According to r2SCAN+rVV10, Ba<sub>3</sub>CrU<sub>2</sub>S<sub>9</sub> (P-3m1, no. 164) has a closest Cr–S contact distance of 2.38 angstrom, a closest U–S contact distance of 2.55 angstrom and a closest Ba–S contact distance of 3.53 angstrom.
At the HSE06 hybrid DFT level, KMgAs (P4/nmm) shows a theoretical bandgap energy of 2.0 eV.